Calculated properties

The (110) face of Ta₂Ni₃S₈ [Pbam] (Ni termination above S, S and Ta) was studied in DFT (r2SCAN), where its surface formation energy equals 0.20 J m-2. Within DFT (r2SCAN), beta-PrZnPO [R-3m] (at 600 K) is found to have a frequency ω at which the normalized cumulative κL reaches 50% of 55 1/cm and a frequency ω at which the normalized cumulative κL reaches 90% of 119 1/cm. KLiPbO₂ [C2/m] was studied in hybrid DFT (HSE06), where its calculated E_gap equals 3.34 eV. Within r²SCAN + spin-orbit coupling, TlBSe₃ [Cc] (remark: The undoped crystal's own electrons and holes change the coefficient by 10 μV/K or more up to 10¹⁸ per cm³ at 900 K, and the second set's often at heavier doping and lower temperature too. Those values hang on the gap, and on giving electrons and holes the same relaxation time. r2SCAN usually makes a gap too narrow. HSE06 gives these bands a gap of 1.56 eV) is found to have an intrinsic conductivity normalised by the scattering time τ along the axis of highest σ at 600 K of 0.00023 ×10¹⁸ per Ω m s, an intrinsic conductivity normalised by the scattering time τ along the axis of highest σ at 900 K of 0.013 ×10¹⁸ per Ω m s, an undoped electrical conductivity over relaxation time along the second principal axis at 600 K of 0.00018 ×10¹⁸ per Ω m s, an undoped electrical conductivity over relaxation time along the second principal axis at 900 K of 0.010 ×10¹⁸ per Ω m s, a smallest eigenvalue of the σ/τ tensor at zero doping and 600 K of 0.00014 ×10¹⁸ per Ω m s and a smallest eigenvalue of the σ/τ tensor at zero doping and 900 K of 0.0079 ×10¹⁸ per Ω m s. Within DFT (r2SCAN), Ca₁₂PdZn₆ [Im-3] is found to have a CIE L* of 86, a CIE a* of 2, a CIE b* of 4 and a chroma in the CIE L*a*b* colour space of 4. Within DFT (PBEsol), the point defect Ge_{Nb} in ScNbO₄ [Pnc2] (1 of 8 replaced) is found to have a total spin magnetic moment of the cell of 1 μB and a largest local spin magnetic moment μ_spin of 0.181 μB. Within DFT (r2SCAN), InGaO₃ [R-3] is found to have a CBM shift per unit temperature at 300 K excluding lattice expansion of -0.19 meV/K, a CBM ZPR (fixed lattice) of -113 meV and a CBM renormalization at 300 K without thermal expansion of -141 meV. Cu₂ScGaS₄ [I-4] was studied in hybrid DFT (HSE06), where its calculated min. direct gap equals 2.77 eV.